MnSSe (#160) by r²SCAN+rVV10 => heat capacity at constant volume (50 K) 14.7 J/(mol K), heat capacity at constant volume (100 K) 38.7 J/(mol K), heat capacity at constant volume (200 K) 61.2 J/(mol K), heat capacity at constant volume (298 K) 68.1 J/(mol K), heat capacity at constant volume (600 K) 73.2 J/(mol K), heat capacity at constant volume (1000 K) 74.1 J/(mol K)
MgHfTa (Cmme) by r2SCAN => energy above the ground-state hull 93 meV atom⁻¹, atomization energy per atom 5.26 eV atom⁻¹, DOS at the Fermi level 0.89 per eV per atom, unrenormalised electronic heat capacity coefficient 6.30 mJ/(mol K²), density 10.34 g/cc, formation enthalpy with spin-orbit coupling 0.084 eV atom⁻¹